| formula | space group | theory | result |
|---|---|---|---|
| Ga2InN3 | P2_1/m, #11 | PET-OMat-S (machine-learned potential) | volume of the unit cell (Z = 2) 156.0 Å³ |
| NiCu5 | C2/m, #12 | MACE-MPA-0 (machine-learned potential) | volume of the conventional unit cell 141.7 Å³; number of atoms in the cell 12 |